Simulation summary

Calculations on LiTlZrF6 (lithium thallium zirconium fluoride) (P312, trigonal) with BEEF-vdW yield a cell volume V of 166.4 Å³ and a number of formula units Z of 1.